Calculations on Ga$_2$InRu (P4$_2$/mnm) with r2SCAN+rVV10 yield a unit cell volume (16 atoms) of 298.9 Å³.

Calculations on Ba$_3$Lu$_2$O$_6$ (P4$_2$/ncm) with r2SCAN meta-GGA yield a cell volume (44 atoms) of 791.6 Å³ and a volume per atom of 17.99 Å³.

With r2SCAN+rVV10, we obtain for NiAg8 (I4/mmm) a conventional cell volume (Z = 2) of 291.0 Å³.

With DFT (PBEsol), we obtain for Fe2Ti3O8 (C2/m) a conventional cell volume (Z = 2) of 274.7 Å³.

Calculations on AsBGa$_2$Sb$_2$ (Imm2) with SevenNet-0 (machine-learned potential) (remark: doubtful: it relaxed to a cell whose proportions differ from the given one's by over 8%) yield a unit cell volume (12 atoms) of 271.3 Å³ and a volume per atom of 22.61 Å³.

Calculations on Cu3GaS4 (P-43m) with r2SCAN meta-GGA yield a unit cell volume (8 atoms) of 143.4 Å³.

With vdW-DF-C09, we obtain for BaCuGa (P4/nmm) a unit-cell volume (6 atoms) of 149.9 Å³ and a volume per atom of 24.98 Å³.

With r2SCAN meta-GGA, we obtain for IrO$_3$Sr$_2$ (Immm) a volume of the conventional unit cell (Z = 2) of 181.7 Å³ and a volume per atom of 15.14 Å³.